Calculated properties

Calculations on SiGe3 [P-4m2] with PET-OMat-S (machine-learned potential) yield a volume of the conventional unit cell of 91.49 Å³ and a number of atoms in the cell of 4.

Calculations on Sc2Mg2C [P-3m1] with DFT-r2SCAN yield a cell volume V (Z = 1) of 100.6 Å³.

With DFT-PBEsol, we obtain for TaTi3Si4 [Pmm2] a conventional cell volume (8 atoms) of 118.5 Å³.

Calculations on C5H8AgBrN2 [C2/m] with r2SCAN+rVV10 yield a volume of the unit cell of 734.4 Å³, a number of formula units Z of 4 and a volume per atom of 10.80 Å³.

Calculations on Ti4CrAlN2 [P-6m2] with MACE-MPA-0 (machine-learned potential) yield a unit cell volume (8 atoms) of 102.8 Å³.

With r2SCAN+rVV10, we obtain for K2Li4BiSb [Pmm2] a cell volume of 221.8 Å³ and a number of atoms in the cell of 8.

Calculations on bcc Mo with rVV10 yield a volume of the unit cell (2 atoms) of 32.38 Å³.

With DFT-r2SCAN, we obtain for Hf2TaC [P-3m1] a volume of the conventional unit cell of 536.3 Å³ and a number of atoms in the cell of 32.